RbCu<sub>3</sub>I<sub>4</sub> (rubidium copper iodide) in P2 by r²SCAN+rVV10 -> conventional cell volume (8 atoms) 263.4 Å³, volume per atom 32.92 Å³
AgZn2InS4 in I-42m by r2SCAN -> conventional cell volume 350.8 Å³, number of formula units Z 2
Lu<sub>5</sub>YO<sub>9</sub> (lutetium yttrium oxide) in P3m1 by PET-OMAD-S+D3(BJ) (machine-learned potential) (remark: doubtful: it relaxed to a cell whose proportions differ from the given one's by over 8%) -> conventional cell volume (15 atoms) 181.9 Å³
Sc4PdPt3 in R-3m by r2SCAN -> conventional cell volume (hexagonal axes) 427.4 Å³, number of atoms in the cell 24
Ga<sub>6</sub>Se<sub>7</sub> (gallium selenide) in P3m1 by r²SCAN+rVV10 -> conventional cell volume (13 atoms) 314.5 Å³
Ta<sub>4</sub>GeC<sub>3</sub> in P-43m by WC -> conventional cell volume (Z = 1) 127.9 Å³
In<sub>4</sub>Sn<sub>4</sub>Bi<sub>3</sub> intermetallic in P-1 by r²SCAN+rVV10 -> conventional cell volume 311.5 Å³, number of formula units Z 1
In<sub>3</sub>S<sub>4</sub> (indium sulfide) in Fd-3m by r2SCAN -> conventional cell volume 1350 Å³, number of atoms in the cell 56
D024 TiPt3 in P63/mmc by r2SCAN -> conventional cell volume (16 atoms) 241.1 Å³
CSi<sub>3</sub> in P-3m1 by PET-OMAD-S (machine-learned potential) -> conventional cell volume (8 atoms) 116.2 Å³
VTa<sub>2</sub>CN<sub>2</sub> in P3m1 by PBE -> conventional cell volume (6 atoms) 62.79 Å³, volume per atom 10.47 Å³
antifluorite SnMg<sub>2</sub> in Fm-3m by r2SCAN -> conventional cell volume 310.0 Å³, number of atoms in the cell 12
Zr<sub>6</sub>Ti<sub>4</sub>AgPd intermetallic in I4/mmm by HISS -> conventional cell volume (Z = 2) 481.7 Å³, volume per atom 20.07 Å³
chalcopyrite CdSiP<sub>2</sub> by vdW-DF2 -> conventional cell volume (16 atoms) 369.6 Å³, volume per atom 23.10 Å³
Hf2MnOs in Fm-3m by r2SCAN -> conventional cell volume 272.5 Å³, number of atoms in the cell 16, volume per atom 17.03 Å³
Bi<sub>2</sub>SiO<sub>5</sub> in Cmcm by r2SCAN -> conventional cell volume (Z = 4) 440.6 Å³
La2Rh2PdSi3 in Amm2 by PBEsol -> conventional cell volume 299.5 Å³, number of atoms in the cell 16
Rb<sub>2</sub>SnI<sub>6</sub> (rubidium tin iodide) in Fm-3m by r²SCAN+rVV10 -> conventional cell volume 1523 Å³, number of atoms in the cell 36
Ga<sub>2</sub>SbAs in P3m1 by PBE -> conventional cell volume 108.8 Å³, number of atoms in the cell 4
Ba<sub>3</sub>AsSb in Pm-3m by SevenNet-0 (machine-learned potential) -> conventional cell volume (5 atoms) 244.3 Å³
Bi3O4F in C2 by r2SCAN -> conventional cell volume 564.5 Å³, number of formula units Z 4, volume per atom 17.64 Å³
TaCrMn intermetallic in Imma by PET-OMat-S (machine-learned potential) -> conventional cell volume (Z = 4) 162.1 Å³
Cd<sub>3</sub>Na<sub>2</sub>Si<sub>3</sub>O<sub>10</sub> in C2/c by r2SCAN -> conventional cell volume 925.2 Å³, number of formula units Z 4, volume per atom 12.85 Å³
Sr<sub>3</sub>SbBr<sub>3</sub> in Pmma by r2SCAN -> conventional cell volume 537.9 Å³, number of formula units Z 2